formula  space group  system  theory  plasma energy ħω_p calculated with r2SCAN, including any SOC shift [eV]
HfVP  Pnma  spin-orbit: if heavy  the bands' velocities (r2SCAN, with PBEsol's spin-orbit correction)  2.60